Simulation summary

At the r²SCAN+rVV10, harmonic level, orthorhombic Ba$_{2}$La$_{2}$Se$_{5}$ in Cmcm shows a r2SCAN frequency of the lowest optical mode at Γ (negative values denote imaginary frequencies) of 17 cm⁻¹, a largest vibrational wavenumber at the Brillouin-zone centre (r2SCAN, LO shift omitted) of 198 cm⁻¹, a minimum r2SCAN phonon frequency at cell-doubling zone-boundary points (negative if imaginary) of 13 cm⁻¹, a largest imaginary phonon frequency (r2SCAN, given as negative, 0 if none) of 0 cm⁻¹, an upper limit of the phonon spectrum calculated with vdW-corrected r²SCAN of 205 cm⁻¹ and a mean phonon wavenumber at the r²SCAN level of 109 cm⁻¹.
According to r²SCAN, harmonic, α-niobyl phosphate has a r2SCAN frequency of the lowest optical mode at Γ (negative values denote imaginary frequencies) of 69 cm⁻¹, a largest vibrational wavenumber at the Brillouin-zone centre (r2SCAN, LO shift omitted) of 1171 cm⁻¹, a minimum r2SCAN phonon frequency at cell-doubling zone-boundary points (negative if imaginary) of 67 cm⁻¹, a largest imaginary phonon frequency (r2SCAN, given as negative, 0 if none) of 0 cm⁻¹, a highest r2SCAN phonon frequency of 1235 cm⁻¹ and a mean phonon wavenumber at the r²SCAN level of 492 cm⁻¹.
At the r²SCAN, harmonic level, trigonal PrNdF$_{6}$ in P321 shows a r2SCAN frequency of the lowest optical mode at Γ (negative values denote imaginary frequencies) of -10 cm⁻¹, a largest vibrational wavenumber at the Brillouin-zone centre (r2SCAN, LO shift omitted) of 457 cm⁻¹, a minimum r2SCAN phonon frequency at cell-doubling zone-boundary points (negative if imaginary) of 39 cm⁻¹ and a highest r2SCAN phonon frequency of 469 cm⁻¹.
At the r²SCAN+rVV10, harmonic level, CsC7Te in R-3 shows a r2SCAN frequency of the lowest optical mode at Γ (negative values denote imaginary frequencies) of 15 cm⁻¹, a largest vibrational wavenumber at the Brillouin-zone centre (r2SCAN, LO shift omitted) of 1574 cm⁻¹, a minimum r2SCAN phonon frequency at cell-doubling zone-boundary points (negative if imaginary) of -19 cm⁻¹ and a highest r2SCAN phonon frequency of 1640 cm⁻¹.
At the r²SCAN, harmonic level, Ca2PtO4 in Cmmm shows a r2SCAN frequency of the lowest optical mode at Γ (negative values denote imaginary frequencies) of 121 cm⁻¹, a largest vibrational wavenumber at the Brillouin-zone centre (r2SCAN, LO shift omitted) of 544 cm⁻¹, a minimum r2SCAN phonon frequency at cell-doubling zone-boundary points (negative if imaginary) of 21 cm⁻¹, a largest imaginary phonon frequency (r2SCAN, given as negative, 0 if none) of 0 cm⁻¹, a highest r2SCAN phonon frequency of 608 cm⁻¹ and a mean phonon wavenumber at the r²SCAN level of 346 cm⁻¹.
At the r²SCAN, harmonic level, hexagonal MnPtAl in P6$_{3}$/mmc shows a r2SCAN frequency of the lowest optical mode at Γ (negative values denote imaginary frequencies) of 74 cm⁻¹, a largest vibrational wavenumber at the Brillouin-zone centre (r2SCAN, LO shift omitted) of 340 cm⁻¹, a minimum r2SCAN phonon frequency at cell-doubling zone-boundary points (negative if imaginary) of 48 cm⁻¹, a largest imaginary phonon frequency (r2SCAN, given as negative, 0 if none) of 0 cm⁻¹, a highest r2SCAN phonon frequency of 354 cm⁻¹ and a mean phonon wavenumber at the r²SCAN level of 183 cm⁻¹.
According to r²SCAN, harmonic, perovskite KTO has a r2SCAN frequency of the lowest optical mode at Γ (negative values denote imaginary frequencies) of -20 cm⁻¹, a largest vibrational wavenumber at the Brillouin-zone centre (r2SCAN, LO shift omitted) of 531 cm⁻¹, a minimum r2SCAN phonon frequency at cell-doubling zone-boundary points (negative if imaginary) of 42 cm⁻¹, a largest imaginary phonon frequency (r2SCAN, given as negative, 0 if none) of -20 cm⁻¹, a highest r2SCAN phonon frequency of 929 cm⁻¹ and a r²SCAN-calculated wavenumber of the octahedral tilting phonon (negative when imaginary) of 159 cm⁻¹. In the lab, KTaO3 (Pm-3m) shows a highest zone-centre phonon of 838 cm⁻¹ (cubic perovskite, 295 K, infrared reflectance).
According to r²SCAN, harmonic, tetragonal Li$_{5}$Sr$_{2}$Mg$_{2}$O$_{2}$F$_{9}$ in P4mm has a r2SCAN frequency of the lowest optical mode at Γ (negative values denote imaginary frequencies) of 22 cm⁻¹, a largest vibrational wavenumber at the Brillouin-zone centre (r2SCAN, LO shift omitted) of 677 cm⁻¹, a minimum r2SCAN phonon frequency at cell-doubling zone-boundary points (negative if imaginary) of 13 cm⁻¹, a largest imaginary phonon frequency (r2SCAN, given as negative, 0 if none) of 0 cm⁻¹, a highest r2SCAN phonon frequency of 747 cm⁻¹ and a mean phonon wavenumber at the r²SCAN level of 306 cm⁻¹.